At the DFT (r2SCAN) level, ScZrC (C2/m) shows an energy above hull (E$_{hull}$) of 50 meV/atom, a cohesive energy (E$_{coh}$) of 6.42 eV per atom, a DOS at the Fermi level of 0.64 per eV per atom, an unrenormalised electronic heat capacity coefficient of 4.53 mJ/(mol K²) and a crystal density of 4.71 g/cm³.
At the PBEsol+DMFT level, RuWCN (Amm2, orthorhombic) shows an electronic heat capacity coefficient of 4.184 mJ/(mol K²).
According to DFT (r2SCAN), Li$_3$Al$_2$ (R$\bar{3}$m, rhombohedral) has an energy above hull (E$_{hull}$) of 0.0 meV/atom, a cohesive energy (E$_{coh}$) of 2.58 eV per atom, a DOS at the Fermi level of 0.19 per eV per atom, an unrenormalised electronic heat capacity coefficient of 2.20 mJ/(mol K²) and a crystal density of 1.53 g/cm³.
At the DFT (r2SCAN) level, Cu$_2$FeInS$_4$ (I$\bar{4}$2m, tetragonal) shows a molar heat capacity at constant volume at 50 K of 55.2 J/(mol K), a molar heat capacity at constant volume at 100 K of 108.0 J/(mol K), a molar heat capacity at constant volume at 200 K of 163.2 J/(mol K), a molar heat capacity at constant volume at 298 K of 181.6 J/(mol K), a molar heat capacity at constant volume at 600 K of 194.4 J/(mol K) and a molar heat capacity at constant volume at 1000 K of 197.6 J/(mol K).
According to DFT (r2SCAN), LaMg$_2$Rh$_2$ (P4/mbm, tetragonal) has an energy above hull (E$_{hull}$) of 46 meV/atom, a cohesive energy (E$_{coh}$) of 4.18 eV per atom, a DOS at the Fermi level of 0.30 per eV per atom, an unrenormalised electronic heat capacity coefficient of 3.50 mJ/(mol K²) and a crystal density of 6.98 g/cm³.
At the DFT (r2SCAN) level, CaPt2In3 (Pn-3m) shows an energy above hull (E$_{hull}$) of 77 meV/atom, a cohesive energy (E$_{coh}$) of 4.14 eV per atom, a DOS at the Fermi level of 0.57 per eV per atom, an unrenormalised electronic heat capacity coefficient of 8.04 mJ/(mol K²), a crystal density of 9.24 g/cm³ and a DFT+SOC formation energy of -0.674 eV per atom.
According to DFT (r2SCAN), RbBe$_2$F$_5$ (C2, monoclinic) has a molar heat capacity at constant volume at 50 K of 42.4 J/(mol K), a molar heat capacity at constant volume at 100 K of 76.8 J/(mol K), a molar heat capacity at constant volume at 200 K of 120.0 J/(mol K), a molar heat capacity at constant volume at 298 K of 145.6 J/(mol K), a molar heat capacity at constant volume at 600 K of 180.0 J/(mol K) and a molar heat capacity at constant volume at 1000 K of 192.0 J/(mol K).
According to DFT (r2SCAN), YOS (Cmce, orthorhombic) has a molar heat capacity at constant volume at 50 K of 10.2 J/(mol K), a molar heat capacity at constant volume at 100 K of 30.3 J/(mol K), a molar heat capacity at constant volume at 200 K of 53.4 J/(mol K), a molar heat capacity at constant volume at 298 K of 63.0 J/(mol K), a molar heat capacity at constant volume at 600 K of 71.4 J/(mol K) and a molar heat capacity at constant volume at 1000 K of 73.5 J/(mol K).
According to DFT (r2SCAN), NbNiAuZn (P4mm, tetragonal) has an energy above hull (E$_{hull}$) of 35 meV/atom, a cohesive energy (E$_{coh}$) of 4.20 eV per atom, a DOS at the Fermi level of 0.68 per eV per atom, an unrenormalised electronic heat capacity coefficient of 6.40 mJ/(mol K²), a crystal density of 11.74 g/cm³ and a DFT+SOC formation energy of -0.217 eV per atom.
At the PBEsol+DMFT level, Fe$_4$NiAl$_5$ (P4/mmm, tetragonal) shows an electronic heat capacity coefficient of 41.44 mJ/(mol K²).
According to DFT (r2SCAN), BaPt$_4$In$_6$ (P$\bar{6}$m2, hexagonal) has an energy above hull (E$_{hull}$) of 0.0 meV/atom, a cohesive energy (E$_{coh}$) of 4.26 eV per atom, a DOS at the Fermi level of 0.34 per eV per atom, an unrenormalised electronic heat capacity coefficient of 8.9 mJ/(mol K²), a crystal density of 11.27 g/cm³ and a DFT+SOC formation energy of -0.680 eV per atom.
According to DFT (r2SCAN), Zr4NbGa3 (I4/mcm) has an energy above hull (E$_{hull}$) of 1 meV/atom, a cohesive energy (E$_{coh}$) of 5.29 eV per atom, a DOS at the Fermi level of 0.64 per eV per atom, an unrenormalised electronic heat capacity coefficient of 12.08 mJ/(mol K²) and a crystal density of 7.17 g/cm³.
At the DFT (r2SCAN) level, Rh$_3$AgIn$_4$ (R$\bar{3}$m, rhombohedral) shows an energy above hull (E$_{hull}$) of 79 meV/atom, a cohesive energy (E$_{coh}$) of 3.95 eV per atom, a DOS at the Fermi level of 0.32 per eV per atom, an unrenormalised electronic heat capacity coefficient of 5.92 mJ/(mol K²) and a crystal density of 10.6 g/cm³.
According to r2SCAN+rVV10, Rb2TlSb2 (C2/m) has an energy above hull (E$_{hull}$) of 44 meV/atom, a cohesive energy (E$_{coh}$) of 2.34 eV per atom, a DOS at the Fermi level of 0.46 per eV per atom, an unrenormalised electronic heat capacity coefficient of 5.45 mJ/(mol K²), a crystal density of 5.38 g/cm³ and a DFT+SOC formation energy of -0.427 eV per atom.
At the r2SCAN+U+rVV10 level, RbCrCl3 (C2/c) shows a molar heat capacity at constant volume at 50 K of 51.0 J/(mol K), a molar heat capacity at constant volume at 100 K of 87.0 J/(mol K), a molar heat capacity at constant volume at 200 K of 111.5 J/(mol K), a molar heat capacity at constant volume at 298 K of 118.0 J/(mol K), a molar heat capacity at constant volume at 600 K of 123.0 J/(mol K) and a molar heat capacity at constant volume at 1000 K of 124.0 J/(mol K). In experiments on RbCrCl3 (phase not stated), the heat capacity is 131.1 J/(mol K) (298 K, adiabatic calorimetry).
At the DFT (r2SCAN) level, ordered ScGa$_{0.5}$Al$_{1.5}$ (Pmm2, orthorhombic) shows an energy above hull (E$_{hull}$) of 34 meV/atom, a cohesive energy (E$_{coh}$) of 4.15 eV per atom, a DOS at the Fermi level of 0.36 per eV per atom, an unrenormalised electronic heat capacity coefficient of 2.52 mJ/(mol K²) and a crystal density of 3.71 g/cm³.
At the PBEsol+DMFT level, Y$_3$CoZn$_2$ (P4/mmm, tetragonal) shows an electronic heat capacity coefficient of 18.960 mJ/(mol K²).
According to DFT (r2SCAN), La$_2$MgRh$_2$ (Immm, orthorhombic) has an energy above hull (E$_{hull}$) of 57 meV/atom, a cohesive energy (E$_{coh}$) of 4.73 eV per atom, a DOS at the Fermi level of 0.73 per eV per atom, an unrenormalised electronic heat capacity coefficient of 8.60 mJ/(mol K²) and a crystal density of 7.30 g/cm³.
At the DFT (r2SCAN) level, LaPt$_4$GaAl$_2$ (R$\bar{3}$m, rhombohedral) shows an energy above hull (E$_{hull}$) of 69 meV/atom, a cohesive energy (E$_{coh}$) of 5.63 eV per atom, a DOS at the Fermi level of 0.24 per eV per atom, an unrenormalised electronic heat capacity coefficient of 4.48 mJ/(mol K²), a crystal density of 12.15 g/cm³ and a DFT+SOC formation energy of -1.015 eV per atom.
At the PBEsol, harmonic level, Sr$_2$Zr$_7$O$_{16}$ (P$\bar{1}$, triclinic) shows an edge ratio ν$_{high}$/ν$_{low}$ of the lowest-frequency vibrational band gap calculated with PBEsol (1 if no gap opens) of 1.02, a zero-point vibrational energy calculated with PBEsol of 64.0 meV/atom and a S$_{vib}$ (298 K, PBEsol) of 480 J/(mol K).
At the DFT (r2SCAN) level, NaCaAlF6·H2O (P21/c) shows a molar heat capacity at constant volume at 50 K of 30 J/(mol K), a molar heat capacity at constant volume at 100 K of 94 J/(mol K), a molar heat capacity at constant volume at 200 K of 179 J/(mol K), a molar heat capacity at constant volume at 298 K of 218 J/(mol K), a molar heat capacity at constant volume at 600 K of 260 J/(mol K) and a molar heat capacity at constant volume at 1000 K of 276 J/(mol K).
According to DFT (r2SCAN), Nb$_2$Si (P$\bar{6}$2m, hexagonal) has an energy above hull (E$_{hull}$) of 111 meV/atom, a cohesive energy (E$_{coh}$) of 6.39 eV per atom, a DOS at the Fermi level of 0.98 per eV per atom, an unrenormalised electronic heat capacity coefficient of 6.90 mJ/(mol K²) and a crystal density of 7.19 g/cm³.
At the DFT (r2SCAN) level, Pd$_8$Zn$_2$In (Immm, orthorhombic) shows an energy above hull (E$_{hull}$) of 75 meV/atom, a cohesive energy (E$_{coh}$) of 3.84 eV per atom, a DOS at the Fermi level of 0.44 per eV per atom, an unrenormalised electronic heat capacity coefficient of 11.4 mJ/(mol K²) and a crystal density of 10.71 g/cm³.
According to DFT (r2SCAN), AgIn$_3$Ga (Cmce, orthorhombic) has an energy above hull (E$_{hull}$) of 75 meV/atom, a cohesive energy (E$_{coh}$) of 2.55 eV per atom, a DOS at the Fermi level of 0.38 per eV per atom, an unrenormalised electronic heat capacity coefficient of 4.45 mJ/(mol K²) and a crystal density of 7.52 g/cm³.
At the DFT (r2SCAN) level, Y$_8$ZnIn$_3$ (P6$_3$mc, hexagonal) shows an energy above hull (E$_{hull}$) of 0.0 meV/atom, a cohesive energy (E$_{coh}$) of 3.91 eV per atom, a DOS at the Fermi level of 0.58 per eV per atom, an unrenormalised electronic heat capacity coefficient of 16.3 mJ/(mol K²) and a crystal density of 5.55 g/cm³.
According to DFT (r2SCAN), VCrB (Cmcm, orthorhombic) has an energy above hull (E$_{hull}$) of 81 meV/atom, a cohesive energy (E$_{coh}$) of 5.31 eV per atom, a DOS at the Fermi level of 0.16 per eV per atom, an unrenormalised electronic heat capacity coefficient of 1.14 mJ/(mol K²) and a crystal density of 6.17 g/cm³.
According to r2SCAN+U, NiZrTeO6 (P-31c) has a molar heat capacity at constant volume at 50 K of 24.3 J/(mol K), a molar heat capacity at constant volume at 100 K of 63.9 J/(mol K), a molar heat capacity at constant volume at 200 K of 128.7 J/(mol K), a molar heat capacity at constant volume at 298 K of 166.5 J/(mol K), a molar heat capacity at constant volume at 600 K of 207.0 J/(mol K) and a molar heat capacity at constant volume at 1000 K of 217.8 J/(mol K).
At the PBEsol+DMFT level, Ru$_3$Pt$_2$Ni (P3m1, trigonal) shows an electronic heat capacity coefficient of 24.228 mJ/(mol K²).
At the DFT (r2SCAN) level, SrCuGa$_3$ (I4mm, tetragonal) shows an energy above hull (E$_{hull}$) of 6 meV/atom, a cohesive energy (E$_{coh}$) of 3.27 eV per atom, a DOS at the Fermi level of 0.33 per eV per atom, an unrenormalised electronic heat capacity coefficient of 3.85 mJ/(mol K²) and a crystal density of 6.12 g/cm³.
According to PBEsol+DMFT, Co2Ni3Al2 (C2/m) has an electronic heat capacity coefficient of 45.696 mJ/(mol K²).
At the r2SCAN+rVV10 level, amorphous Zr51Ti49 oxide (remark: a learned potential made the glass) shows a phonon contribution to the entropy at 300 K of 2.12 k_B per atom and a phonon zero-point energy of 72.0 meV/atom.
At the DFT (r2SCAN) level, Ca$_3$GeO$_4$Cl$_2$ (Pnma, orthorhombic) shows a vibrational entropy at 50 K of 22 J/(mol K), a vibrational entropy at 100 K of 73 J/(mol K), a vibrational entropy at 200 K of 173 J/(mol K), a vibrational entropy at 298 K of 249 J/(mol K), a vibrational entropy at 600 K of 405 J/(mol K) and a vibrational entropy at 1000 K of 528 J/(mol K).